Crystal & Space group & Theory & Remark & Result \\
\hline
t-HfO2 & - & r2SCAN meta-GGA & - & unit-cell volume 65.57 Å³; number of formula units Z 2 \\
NiCu4 & P4_2/m & DFT (PBEsol) & - & unit-cell volume (20 atoms) 222.0 Å³ \\
MoWS4 & P-6m2 & GFN1-xTB (tight binding) & doubtful: it relaxed to a cell whose proportions differ from the given one's by over 8% & unit-cell volume 103.8 Å³; number of atoms in the cell 6 \\
Li3PSSe3 & Cm & DFT-LDA & - & unit-cell volume 332.9 Å³; number of formula units Z 2 \\
In3Ga3P4Sb2 & P3m1 & DFT (PBEsol) & - & unit-cell volume (Z = 1) 306.0 Å³ \\
VPt3 & Pm-3m & DFT (PBEsol) & - & unit-cell volume 57.87 Å³; number of formula units Z 1 \\
Ho4FeAs & P4/mcc & DFT (PBE) & - & unit-cell volume 291.8 Å³; number of atoms in the cell 12; volume per atom 24.32 Å³ \\
RuNiCuAl2 & I4mm & r2SCAN meta-GGA & - & unit-cell volume (Z = 2) 124.0 Å³; volume per atom 12.40 Å³ \\